Simulation summary

r²SCAN gives Li3Na3As2 (P21/m) a unit-cell volume of 323.2 Å³ and a number of formula units Z of 2.

r²SCAN predicts that BiPbAlGaMgLi (Pm) has a unit-cell volume (72 atoms) of 1753 Å³.

r²SCAN+rVV10 gives delafossite AgAlO2 (R-3m) a unit-cell volume (hexagonal axes) of 130.9 Å³ and a number of atoms in the cell of 12.

PBE+D3(BJ) predicts that zinc-blende InP (F-43m) has a unit-cell volume of 205.2 Å³, a number of atoms in the cell of 8 and a volume per atom of 25.65 Å³.

r²SCAN gives Na3SbS2Se2 (Fmm2) a unit-cell volume (Z = 4) of 802.1 Å³.

r²SCAN gives Pd13As2 (P-1) a unit-cell volume (15 atoms) of 227.6 Å³.

r²SCAN predicts that Cr2TiZrGe2 (P-62m) has a unit-cell volume of 288.4 Å³ and a number of formula units Z of 3.

r²SCAN gives Al3Ru2Ni (P-3m1) a unit-cell volume of 76.33 Å³ and a number of atoms in the cell of 6.